Calculated properties

| Crystal | Space group | Theory | Result |
|---|---|---|---|
| CeGdCuO4 | Cmcm, No. 63 | GGA-PBEsol | unit cell volume 354.3 Å³; number of atoms in the cell 28; volume per atom 12.65 Å³ |
| Ge7Si8SeS32 | P2 | r²SCANh | unit cell volume 1121 Å³; number of formula units Z 1; volume per atom 23.35 Å³ |
| La2AgCuSi2 | P-6m2 | GGA-PBEsol | unit cell volume (6 atoms) 131.0 Å³ |
| CsZnAlF6 | Imma, No. 74 | r²SCAN+rVV10 | unit cell volume 511.2 Å³; number of formula units Z 4 |
| rock-salt SnSb | Fm-3m | GGA-PBEsol | unit cell volume 225.6 Å³; number of formula units Z 4 |
| Rb4Au3Cd | Pmm2, No. 25 | r²SCAN | unit cell volume (8 atoms) 306.2 Å³ |
| CsKCr4As4 | C2/m, No. 12 | GGA-PBE | unit cell volume (20 atoms) 420.0 Å³; volume per atom 21.00 Å³ |
| BaRh2Sb | R-3m, No. 166 | r²SCAN | unit cell volume (hexagonal axes) 296.8 Å³; number of atoms in the cell 12; volume per atom 24.73 Å³ |